First-principles data

Task: estimate the HSE06+D3 result for carbon tetrafluoride phase II (at 1 GPa).
Answer: theoretical E_g (direct) 12.16 eV

Task: estimate the r2SCAN+U result for a (10-10)-oriented surface of Fe₃Ca₃SbSi₂O₁₄ (space group P321) (O-terminated, with Ca beneath, from the bulk band edges).
Answer: surface IP 7.66 eV